First-principles data

ScHf3N [No. 31] by r2SCAN → net magnetic moment μ 0.00 μB per atom